{"compound": "Hf2NbGe2", "space_group": "P4/mbm", "method": "PBEsol+DMFT", "coefficient of the T-linear term in the electronic heat capacity [mJ/(mol K²)]": 4.935}
{"compound": "ZrTiAu", "space_group": "Imma", "system": "fixed ZrTiIr cell", "method": "PBEsol+DMFT", "coefficient of the T-linear term in the electronic heat capacity [mJ/(mol K²)]": 11.052}